First-principles data

When Si_{As} in Zn2As2O7 in C2/c (Wyckoff site 8f, x = 0.24, y = 0.02, z = 0.54, optimal growth conditions for forming this defect) is calculated with r2SCAN with HSE06 band edges (remark: further charges may be stable), the formation energy (EF = Eg/2) is 1.19 eV.